{"formula": "rhombohedral V4Mn3NdO12", "sg": "#148", "xc": "r²SCAN+U", "Curie temperature (Tc) without the contribution of 4f moments [K]": 324, "magnetic ordering temperature in the mean-field approximation with 4f moments omitted [K]": 469, "θCW without 4f moments [K]": 353, "magnon bandwidth [meV]": 217, "magnon stiffness [meV Å²]": 125, "micromagnetic exchange stiffness [pJ/m]": 4.8}